First-principles data

Within r2SCAN meta-GGA, the platinum germanide Pt3Ge in R-3 is found to have a cell volume (hexagonal axes, Z = 6) of 386.4 Å³ and a volume per atom of 16.10 Å³.
Within DFT-LDA, the strontium zirconium ruthenium oxide Sr2ZrRuO6 in P4/mbm is found to have a cell volume (Z = 2) of 247.2 Å³ and a volume per atom of 12.36 Å³.
the magnesium cadmium telluride Mg2CdTe3 in Cmc2_1 was studied in HSE06 hybrid DFT, where its cell volume (Z = 4) equals 821.4 Å³.
Rb6Te5Se in P31m was studied in GGA-PBEsol, where its cell volume equals 523.8 Å³ and its number of atoms in the cell equals 12.
Within HSEsol, AuAg intermetallic in C2/m is found to have a cell volume (4 atoms) of 67.34 Å³.
Within r2SCAN+rVV10, Sn2VO6B in P2_1 is found to have a cell volume of 257.4 Å³ and a number of atoms in the cell of 20.
Within r2SCAN meta-GGA, MoRu2 intermetallic in I4/mmm is found to have a cell volume (6 atoms) of 85.60 Å³.
Within r2SCAN meta-GGA, USeS in Pnma is found to have a cell volume (Z = 4) of 267.7 Å³.
LiBSe2 in I-42d was studied in DFT-LDA, where its cell volume equals 277.0 Å³ and its number of atoms in the cell equals 16.
Within LAK, FePb4Sb6S14 in P2_1/c (remark: it relaxed far from the starting structure) is found to have a cell volume of 1376 Å³ and a number of formula units Z of 2.
Within MACE-MPA-0 (machine-learned potential), PbCdMg3SeTe4 in Cm is found to have a cell volume (Z = 2) of 720.1 Å³ and a volume per atom of 36.00 Å³.
the mercury gold sulfide Hg3Au2S4 in Pban was studied in r2SCAN meta-GGA, where its cell volume equals 454.9 Å³ and its number of formula units Z equals 2.
CuGaAl2 in Cmcm was studied in r2SCAN meta-GGA, where its cell volume (Z = 4) equals 249.1 Å³.
Within HSEsol, Sc4SiGeS2 in I-4m2 is found to have a cell volume of 299.0 Å³ and a number of atoms in the cell of 16.
the rubidium dysprosium cobalt oxide RbDyCoO3 in C2/m was studied in PBE+U, where its cell volume equals 376.3 Å³, its number of formula units Z equals 4 and its volume per atom equals 15.68 Å³.
FeCuS in P4/nmm was studied in r2SCAN meta-GGA, where its cell volume (Z = 2) equals 77.92 Å³.
Within vdW-DF-cx, zinc blende InP is found to have a cell volume (8 atoms) of 209.5 Å³.
cryolite-type ScNa3F6 was studied in r2SCAN+rVV10, where its cell volume equals 253.2 Å³ and its number of atoms in the cell equals 20.
Y2IrGa8 intermetallic in P4/mmm was studied in r2SCAN meta-GGA, where its cell volume (Z = 1) equals 203.5 Å³.
the sodium barium strontium phosphide Na2BaSrP2 in P-4m2 was studied in r2SCAN meta-GGA, where its cell volume equals 185.5 Å³ and its number of formula units Z equals 1.
Within r2SCAN+rVV10, HgMg2Te2Se in Cmc2_1 is found to have a cell volume of 755.8 Å³ and a number of atoms in the cell of 24.
PbFCl-type CaHBr was studied in r2SCAN+rVV10, where its cell volume equals 115.7 Å³ and its number of formula units Z equals 2.
Within BEEF-vdW, Pt3AuGa4 intermetallic in P4/mmm is found to have a cell volume (8 atoms) of 129.8 Å³ and a volume per atom of 16.22 Å³.
VPd6Cu5 intermetallic in Cmmm was studied in PET-OMat-S (machine-learned potential), where its cell volume (24 atoms) equals 329.6 Å³.
Within SevenNet-l3i5 (machine-learned potential), CuCr2Se4 in Fd-3m is found to have a cell volume (Z = 8) of 1126 Å³.
the barium yttrium sulfide Ba2Y2S5 in Pbam was studied in r2SCAN meta-GGA, where its cell volume equals 1010 Å³, its number of atoms in the cell equals 36 and its volume per atom equals 28.05 Å³.
B20 RuGe in P213 was studied in GGA-PBEsol, where its cell volume equals 112.6 Å³ and its number of formula units Z equals 4.
Within MACE-MPA-0 (machine-learned potential), MoRh2Cu intermetallic in I4/mmm is found to have a cell volume of 111.0 Å³, a number of atoms in the cell of 8 and a volume per atom of 13.88 Å³.
Within r2SCAN meta-GGA, the yttrium zirconium nitride YZr3N4 in Pm-3m is found to have a cell volume of 100.7 Å³ and a number of formula units Z of 1.
Hg2GeSiS4 in I-42m was studied in r2SCAN+rVV10, where its cell volume equals 419.2 Å³ and its number of formula units Z equals 2.
Within HSE06 hybrid DFT, NbW5Mo2 intermetallic in I4/mmm is found to have a cell volume of 254.3 Å³ and a number of formula units Z of 2.
Within GGA-PBEsol, orthorhombic CrVO4 in Cmcm (remark: not the ground state) is found to have a cell volume (24 atoms) of 272.9 Å³ and a volume per atom of 11.37 Å³.